Calculated properties

At the DFT (r2SCAN) level, Au₂SnS₃ (Cmc2₁) (remark: signs depend on the cell's orientation) shows a SHG coefficient d32 of -22.5 pm/V, a SHG coefficient d31 of -11.5 pm/V and a SHG coefficient d33 of 3.31 pm/V.
At the DFT (r2SCAN) level, Ag₂ZnSiO₄ (Pc) (remark: signs depend on the cell's orientation) shows a SHG coefficient d11 of -22.1 pm/V, a SHG coefficient d13 of 6.29 pm/V, a SHG coefficient d12 of 3.26 pm/V, a SHG coefficient d33 of 1.93 pm/V, a SHG coefficient d31 of 1.58 pm/V and a SHG coefficient d32 of 1.50 pm/V.
According to DFT (r2SCAN), Ba₂BiInS₅ (Cmc2₁) (remark: signs depend on the cell's orientation) has a SHG coefficient d31 of -5.63 pm/V, a SHG coefficient d32 of 4.46 pm/V and a SHG coefficient d33 of 2.75 pm/V.